crystal & theory & remark & result \\
\hline
P42/n Zr3Si(110) on F-43m GaN(110) & r2SCAN+rVV10 & this method failed a lab check: work of separation & work of separation per unit area 3.24 J/m2 \\
film of AlGaAs$_{2}$(100) [zincblende (110)] on GdScO$_{3}$(001) & r2SCAN+rVV10 & - & work of separation per unit area 2.06 J/m2; shortest nearest-neighbour distance across the interface 1.83 angstrom \\
film of MoP(10$\bar{1}$1) on Ti$_{3}$AlC(100) & r2SCAN+rVV10 & - & work of separation per unit area 4.14 J/m2; shortest nearest-neighbour distance across the interface 2.12 angstrom; contact potential difference Φ(MoP) − Φ(Ti$_{3}$AlC) -0.18 eV \\
film of TlAlF$_{4}$(001) on KAlF$_{4}$(001) & r2SCAN+rVV10 & - & work of separation per unit area 0.734 J/m2; shortest nearest-neighbour distance across the interface 2.65 angstrom; interface dipole potential step ΔV 1.03 eV \\
film of CoB(001) on ZrSe$_{2}$(0001) & r2SCAN+rVV10 & this method failed a lab check: work of separation & work of separation per unit area 0.94 J/m2 \\
Fd-3m Pd13Te3(100) on Fm-3m PbSe(100) & r2SCAN+rVV10 & this method failed a lab check: work of separation & work of separation per unit area 1.47 J/m2 \\
film of ScGe(111) on GaSe(0001) [P6$_{3}$/mmc] & r2SCAN+rVV10 & this method failed a lab check: work of separation & work of separation per unit area 0.40 J/m2 \\
film of NiSi$_{2}$(110) on Ag$_{2}$O$_{3}$(010) & r2SCAN+rVV10 & this method failed a lab check: work of separation & work of separation per unit area 6.78 J/m2 \\
film of CaTi$_{2}$O$_{4}$(001) on InGaO$_{3}$(0001) & r2SCAN+rVV10 & this method failed a lab check: work of separation & work of separation per unit area 2.39 J/m2 \\
P21/c MoO2(010) on R-3c Al2O3(0001) & r2SCAN+rVV10 & this method failed a lab check: work of separation & work of separation per unit area 0.683 J/m2 \\
film of P(010) on RbHoS$_{2}$(11$\bar{2}$0) & r2SCAN+rVV10 & - & work of separation per unit area 0.39 J/m2; shortest nearest-neighbour distance across the interface 3.18 angstrom; interface dipole potential step ΔV 0.63 eV \\
P213 CoSi(110) on Fm-3m AcH2(110) & r2SCAN+rVV10 & - & work of separation per unit area 2.45 J/m2; shortest nearest-neighbour distance across the interface 1.79 angstrom; contact potential difference Φ(CoSi) − Φ(AcH$_{2}$) 3.13 eV \\
film of Ti(0001) on tetragonal HfO$_{2}$(100), coincidence cell 4 & r2SCAN+rVV10 & this method failed a lab check: work of separation & work of separation per unit area 2.54 J/m2 \\
Ga(010)/Si-terminated La$_{2}$SiO$_{5}$(010) interface & r2SCAN+rVV10 & this method failed a lab check: a work of adhesion's change between two substrates & interface separation energy 0.81 J/m2; effective work of adhesion min(W$_{sep}$, 2γ_metal) 0.81 J/m2; contact angle (CA) 113 degrees \\
film of ZnO(11$\bar{2}$0) on Fe$_{2}$O$_{3}$(01$\bar{1}$2) & r2SCAN+rVV10 & - & work of separation per unit area 2.30 J/m2; shortest nearest-neighbour distance across the interface 1.90 angstrom; interface dipole potential step ΔV -0.30 eV \\
film of TmAu(100) on Ir$_{2}$P(100) & r2SCAN+rVV10 & - & work of separation per unit area 4.79 J/m2; shortest nearest-neighbour distance across the interface 2.61 angstrom; contact potential difference Φ(TmAu) − Φ(Ir$_{2}$P) -1.47 eV \\